Simulation summary

I4/mcm Zr2Ni(101) on P6/mmm YCu5(10-10) | r2SCAN+rVV10 | W$_{sep}$: 3.38 J/m2 | shortest nearest-neighbor distance across the interface: 2.46 Å | contact potential difference Φ(film) − Φ(substrate): -0.75 eV
Nb$_{2}$Fe$_{3}$Al (P6$_{3}$/mmc) | r2SCAN+SOC | orbital moment μ$_{L}$ of Nb for spins parallel to the a axis: -0.007 μ_B
ordered Ba$_{0.5}$Ca$_{0.5}$Sn$_{3}$ (P$\bar{6}$m2) | r2SCAN meta-GGA | bulk modulus B$_{0}$: 35 GPa
K$_{3}$AgHf$_{3}$S$_{8}$ (R$\bar{3}$m) | HSE06 hybrid DFT | calculated smallest direct band-gap energy E$_{g}$,dir: 1.07 eV | calculated band gap including spin-orbit coupling: 0.98 eV | calculated SOC-corrected minimum direct gap: 1.07 eV
CaMnTi$_{8}$(PO$_{4}$)$_{12}$ (R$\bar{3}$) | r2SCAN+U | m$_{h}$* (ab plane): 36 m₀
Fe$_{3}$CoPd$_{4}$ (P4/mmm) | N12 | calculated VBM–CBM gap: 0.0 eV
Sc6CoGa2 (P-62m) | r2SCAN meta-GGA | elastic constant C$_{11}$: 120 GPa | elastic constant C$_{12}$: 64.1 GPa | elastic constant C$_{13}$: 51.0 GPa | elastic constant C$_{33}$: 118 GPa | elastic constant C$_{44}$: 54.3 GPa
(20$\bar{1}$) Cu$_{2}$ZrTe$_{2}$Se surface (C2/m), Se termination above Te | r2SCAN meta-GGA | surface energy σ: 0.2 J/m2
InGaAsP (R3m) | r2SCAN+rVV10 | bulk modulus B$_{0}$: 72 GPa
Pt$_{7}$Pb (Fm$\bar{3}$m) | GFN1-xTB (tight binding) | longitudinal wave speed c$_{L}$ in a polycrystal: 3.174 km s⁻¹ | v$_{t}$ (polycrystal): 0.678 km s⁻¹ | Debye temperature (elastic): 88.47 K
ScO$_{2}$ (C2/m), uniaxial strain ε = +1.5% along [100] | r2SCAN meta-GGA | lowest zone-center optical phonon frequency (negative if imaginary): 199.9 cm⁻¹
Sc$_{2}$Zn$_{3}$Ge (Pmm2) | r2SCAN meta-GGA | ΔH$_{f}$: -0.5 eV per atom
Zr5Cu4Zn (P4/mmm) | r2SCAN meta-GGA | volume: 18 Å^3/atom
BaZrN$_{2}$ (I$\bar{4}$2d) | DFT (PBEsol) | Debye temperature (elastic): 279.8 K
Ru3Ge (Pm-3m) | r2SCAN meta-GGA | DOS within ~0.2 eV of E$_{F}$: 1.075 states/eV per atom | mean Fermi velocity ⟨v$_{F}$⟩: 2.952 10⁵ m/s | DOS spin polarization near E$_{F}$: -41.25 % | isotropic shear modulus μ (Hill approximation): 13.63 GPa | polycrystalline Young's modulus (Hill): 39.99 GPa | elastic constant C$_{11}$: 215.8 GPa
KLuW2O8 (C2/c) | r2SCAN meta-GGA | modulus of rigidity: 36.8 GPa | E-modulus: 98.9 GPa | Poisson coefficient: 0.34 | volumetric mass density: 7.64 g/cm3 | bulk modulus under hydrostatic loading: 103 GPa | universal anisotropy index A^U: 4.0